Computed values

* V4Al23 (P63/mmc): r²SCAN (remark: without LO-TO splitting) highest phonon wavenumber at q = 0 (without LO–TO splitting) 427 cm⁻¹
* hexagonal Hg<sub>3</sub>AsSe<sub>4</sub>I (P6<sub>3</sub>mc), at a temperature of 300 K: r2SCAN+rVV10 lattice component of thermal conductivity (κ<sub>l</sub>) 0.43 W/m-K, lattice contribution to thermal conductivity in the isotopically pure limit 0.43 W/m-K, lattice thermal conductivity at a crystallite size of 100 nm 0.34 W/m-K, phonon thermal diffusivity 0.31 mm²/s, ρc_v 1.39 MJ/(m³ K), heat-capacity-weighted relative anharmonic linewidth (% of phonon frequency) 7.6
* hexagonal Mn<sub>5</sub>Si<sub>3</sub> (P6<sub>3</sub>/mcm): BEEF-vdW formation enthalpy -0.4 eV/atom [measured: formation enthalpy = -48 kcal/mol, or -0.26 eV/atom (D88, 298 K)]
* Rb6Au4BrCl (I4/mmm): GGA-PBEsol electron effective mass 0.31 m_0